{"compound": "RbTaSCl4", "space_group": "No. 5", "method": "PET-OMAD-S (machine-learned potential)", "cell volume V (14 atoms) [Å³]": 380.2, "volume per atom [Å³]": 27.16}
{"compound": "MgY2ScN", "space_group": "No. 123", "method": "TM", "cell volume V [Å³]": 106.8, "number of formula units Z": 1}
{"compound": "Na4CrSbO6", "space_group": "No. 5", "method": "r²SCAN+U", "cell volume V (Z = 2) [Å³]": 269.5}
{"compound": "Sn8Ge4PbSi3", "space_group": "No. 6", "method": "r²SCAN", "cell volume V [Å³]": 467.3, "number of formula units Z": 1, "volume per atom [Å³]": 29.20}
{"compound": "Ag2LuB6", "space_group": "No. 65", "method": "GGA-PBEsol", "cell volume V (Z = 2) [Å³]": 186.0}
{"compound": "Li2BiIO6", "space_group": "R-3", "method": "r²SCAN", "cell volume V (hexagonal axes) [Å³]": 363.9, "number of atoms in the cell": 30}
{"compound": "Ba2TaVO6", "space_group": "I4/mmm", "method": "r²SCAN+U", "cell volume V [Å³]": 266.0, "number of atoms in the cell": 20}
{"compound": "Ca3Mn5O12", "space_group": "No. 146", "method": "r²SCAN", "cell volume V (hexagonal axes) [Å³]": 606.0, "number of atoms in the cell": 60, "volume per atom [Å³]": 10.10}
{"compound": "TiV2O7", "space_group": "No. 205", "method": "r²SCAN+U", "cell volume V (40 atoms) [Å³]": 630.0, "volume per atom [Å³]": 15.75}
{"compound": "KCuCl2", "space_group": "No. 166", "method": "PET-OMAD-S (machine-learned potential)", "cell volume V (hexagonal axes, 12 atoms) [Å³]": 421.6}
{"compound": "La3NTeSe", "space_group": "No. 11", "method": "GGA-PBEsol", "cell volume V [Å³]": 353.6, "number of atoms in the cell": 12}
{"compound": "L10 FePt", "space_group": "P4/mmm", "method": "GGA-PBEsol", "cell volume V [Å³]": 26.96, "number of formula units Z": 1}
{"compound": "RhTe2", "space_group": "R-3m", "method": "r²SCAN", "cell volume V (hexagonal axes) [Å³]": 237.8, "number of formula units Z": 3, "volume per atom [Å³]": 26.42}
{"compound": "CaTiSb2", "space_group": "No. 160", "method": "r²SCAN", "cell volume V (hexagonal axes, 12 atoms) [Å³]": 319.6}
{"compound": "RhPtO2", "space_group": "No. 166", "method": "MACE-MPA-0 (machine-learned potential)", "cell volume V (hexagonal axes, 12 atoms) [Å³]": 148.4}
{"compound": "Ti3O", "space_group": "No. 167", "method": "DFT-LDA", "cell volume V (hexagonal axes, Z = 6) [Å³]": 309.6}